* Cr2 Se3 in P-31c: DFT (r2SCAN) (remark: may be too low, without LO-TO splitting) maximum phonon wavenumber 287 1/cm
* Ga7AlAs8 in F-43m: hybrid DFT (HSE06) computed fundamental gap including spin–orbit effects 1.35 eV
* As3 Bi1 in R-3m: r²SCAN+rVV10 arsenic 4p occupation number per atom 3.3, occupied As 4p band center relative to the Fermi level -3.77 eV
* vasilite (Pd16S7): DFT (r2SCAN) energy of the highest-frequency phonon mode 48 meV
* Mg2 Ni1 O3 in Immm: r²SCAN+rVV10 computed band gap 3.1 eV
* Cu1 F7 Ra1 Zn1 in P21/c: Boltzmann equation in r²SCAN+U wave-like tunneling fraction of the lattice thermal conductivity at 300 K from the Boltzmann transport equation with r2SCAN+U 18.08 %, average phonon linewidth-to-frequency ratio at 300 K from the Boltzmann transport equation with r2SCAN+U 3.36 %
* amorphous Si4O5N2, Pt on Si's site, mean over sites: hybrid DFT (HSE06) (remark: this method failed its lab check in oxides; a learned potential made the glass; HSE06 spreads holes too much in silica; only 3 of 6 sites gave a value) effective correlation energy U_eff at q = 0 1.94 eV
* SiS2(110) grown on Sr2Ta2O7(010), coincidence cell 2: r²SCAN+rVV10 with HSE06 band edges valence band discontinuity ΔEv (positive if higher in SiS2) 0.325 eV, conduction band discontinuity ΔEc (positive if higher in SiS2) -0.157 eV